Computed values

formula, symmetry, case, method, remark, result, experimental value
altaite (PbTe), -, "(001)-oriented surface, 6.4 Å film", DFT-HSE06, "doubtful: the k-points may have missed a band edge, or a crossing of bands", calculated lowest direct bandgap 1.679 eV, "bulk PbTe (rocksalt, Fm-3m): smallest direct gap = 0.32 eV (300 K)"
TiTaGe2, #99, -, DFT-PBEsol, -, bulk modulus 148 GPa, -
CsVCl3, #194, -, r²SCAN+U+rVV10, -, maximum atomic magnetic moment μ_max 2.44 μB; saturation magnetic polarisation Js 0.00 T, "ordered moment = 1.9 μB (CsNiCl3 type, single crystal, for V, extrapolated to 0 K)"
Sr3CaF8, #221, -, DFT-PBE, -, crystallographic density Dx 3.93 g/cc; energy of cohesion 5.25 eV/atom, -
KSnSb, #166, -, "r²SCAN+rVV10, averaged at 300 K", -, average effective mass of holes 0.35 m_e, -
Mg4FeO5, #8, -, r²SCAN+U, -, crystallographic density Dx 4.07 g/cc; formation energy ΔEcp relative to the most competing phases 33 meV atom⁻¹, -
Y3Co, #62, -, DFT-r2SCAN, -, maximum atomic magnetic moment μ_max 0.99 μB; saturation magnetic polarisation Js 0.00 T; abs(P(EF)) 0.0 %; energetic preference for ferromagnetism over the lowest-lying alternative ordering -19 meV per magnetic atom, -
AlB2-type ThAl2, -, -, "r²SCAN, harmonic", -, "min. optical phonon freq. at Γ (DFT-r2SCAN, neg. if imag.) 148 1/cm; max. phonon frequency at q = 0 (r2SCAN, without NAC) 398 1/cm; min. cell-doubling phonon freq. (r2SCAN, imaginary as negative) 56 1/cm; phonon ω_min (r2SCAN, negative if imaginary, else 0) 0 1/cm; highest r2SCAN phonon frequency 412 1/cm; r2SCAN phonon frequency averaged over all modes 204 1/cm", -
K4BePAs, #160, "(11-20)-oriented surface, 11.3 Å film", DFT-PBE, -, surface energy 0.30 J/m², -
AlIn3Sb4, #215, -, DFT-PBE, -, mean atomic volume 35.2 A^3/atom, -
CeTiSi, #129, -, DFT-PBE, -, net magnetic moment μ 0.00 μB per atom, -
Pt5AlP, #123, -, DFT-r2SCAN, -, mean atomic volume 15.0 A^3/atom, -
CsThBrCl4, #14, -, r²SCAN+rVV10, -, crystallographic density Dx 4.12 g/cc; formation energy ΔEcp relative to the most competing phases 20 meV atom⁻¹; energy of cohesion 4.43 eV/atom, -
rock-salt SnAs, Fm-3m, -, r²SCAN+rVV10, -, crystallographic density Dx 6.85 g/cc; formation energy ΔEcp relative to the most competing phases -8 meV atom⁻¹; energy of cohesion 3.35 eV/atom; D(EF) 0.30 per eV per atom, -
HfZrC2, #123, 1 + 1 superlattice, DFT-r2SCAN, -, out-of-plane (c-axis) ρλ product 29.44 10⁻¹⁶ Ω m², -
MnGa4, #229, -, DFT-r2SCAN, -, heat of formation -0.14 eV/atom, -